Simulation summary

optB88-vdW predicts that ordered RuAl$_{2.25}$In$_{0.75}$ (P2/m) (remark: doubtful: it includes the strain energy of another functional's geometry) has an excess enthalpy over a mechanical mixture of P42/mnm RuIn$_{3}$ and P42/mnm RuAl$_{3}$ of 44.05 meV/atom.